First-principles data

Compound  Symmetry  Case  Functional  Remark  Result
K2ZnF4  I4/mmm  electrons  HSE06 with spin–orbit coupling  -  thermoelectric power at 300 K and a carrier density of 1e+18 cm⁻³ -410 μV K⁻¹; thermoelectric power at 300 K and a carrier density of 1e+19 cm⁻³ -218 μV K⁻¹; thermoelectric power at 300 K and a carrier density of 1e+20 cm⁻³ -71 μV K⁻¹
sodalite-type Mg$_4$P$_6$N$_{12}$S  -  conduction-band electrons  HSE06 with spin–orbit coupling  -  thermoelectric power at 300 K and a carrier density of 1e+18 cm⁻³ -404 μV K⁻¹; thermoelectric power at 300 K and a carrier density of 1e+19 cm⁻³ -214 μV K⁻¹; thermoelectric power at 300 K and a carrier density of 1e+20 cm⁻³ -70 μV K⁻¹
Be(H$_2$PO$_2$)$_2$  P4$_1$2$_1$2, tetragonal  holes  HSE06 with spin–orbit coupling  -  thermoelectric power at 300 K and a carrier density of 1e+18 cm⁻³ 675 μV K⁻¹; thermoelectric power at 300 K and a carrier density of 1e+19 cm⁻³ 477 μV K⁻¹; thermoelectric power at 300 K and a carrier density of 1e+20 cm⁻³ 280 μV K⁻¹; thermoelectric power at 300 K and a carrier density of 1e+21 cm⁻³ 106 μV K⁻¹
NaSmSe2  R-3m  holes  r2SCAN with spin–orbit coupling  -  thermoelectric power at 300 K and a carrier density of 1e+18 cm⁻³ 518 μV K⁻¹; thermoelectric power at 300 K and a carrier density of 1e+19 cm⁻³ 328 μV K⁻¹; thermoelectric power at 300 K and a carrier density of 1e+20 cm⁻³ 173 μV K⁻¹; thermoelectric power at 300 K and a carrier density of 1e+21 cm⁻³ 49 μV K⁻¹
Sr$_2$CaMoO$_6$  Fm$\bar{3}$m, cubic  conduction-band electrons  HSE06 with spin–orbit coupling  -  thermoelectric power at 300 K and a carrier density of 1e+18 cm⁻³ -620 μV K⁻¹; thermoelectric power at 300 K and a carrier density of 1e+19 cm⁻³ -423 μV K⁻¹; thermoelectric power at 300 K and a carrier density of 1e+20 cm⁻³ -231 μV K⁻¹; thermoelectric power at 300 K and a carrier density of 1e+21 cm⁻³ -83 μV K⁻¹
Cs$_2$LiScCl$_6$  R$\bar{3}$m, rhombohedral  holes  r2SCAN with spin–orbit coupling  -  thermoelectric power at 300 K and a carrier density of 1e+18 cm⁻³ 616 μV K⁻¹; thermoelectric power at 300 K and a carrier density of 1e+19 cm⁻³ 420 μV K⁻¹; thermoelectric power at 300 K and a carrier density of 1e+20 cm⁻³ 240 μV K⁻¹; thermoelectric power at 300 K and a carrier density of 1e+21 cm⁻³ 133 μV K⁻¹
PdAu$_2$F$_6$  P$\bar{1}$, triclinic  holes  r2SCAN with spin–orbit coupling  The undoped crystal's own electrons and holes change the coefficient by 10 μV/K or more up to 10²⁰ per cm³ at 600 K and up to 10²¹ at 900 K, and the second set's often at heavier doping and lower temperature too. Those values, of which some even have their sign reversed, hang on the gap, and on giving electrons and holes the same relaxation time. r2SCAN usually makes a gap too narrow. HSE06 gives these bands a gap of 1.90 eV; The holes are so heavy that they may hop rather than move in bands, which the calculation assumes  thermoelectric power at 300 K and a carrier density of 1e+18 cm⁻³ 726 μV K⁻¹; thermoelectric power at 300 K and a carrier density of 1e+19 cm⁻³ 530 μV K⁻¹; thermoelectric power at 300 K and a carrier density of 1e+20 cm⁻³ 335 μV K⁻¹; thermoelectric power at 300 K and a carrier density of 1e+21 cm⁻³ 162 μV K⁻¹
Sr$_2$CaMgSe$_4$  P2/m, monoclinic  conduction-band electrons  r2SCAN with spin–orbit coupling  -  thermoelectric power at 300 K and a carrier density of 1e+18 cm⁻³ -464 μV K⁻¹; thermoelectric power at 300 K and a carrier density of 1e+19 cm⁻³ -273 μV K⁻¹; thermoelectric power at 300 K and a carrier density of 1e+20 cm⁻³ -118 μV K⁻¹; thermoelectric power at 300 K and a carrier density of 1e+21 cm⁻³ -32 μV K⁻¹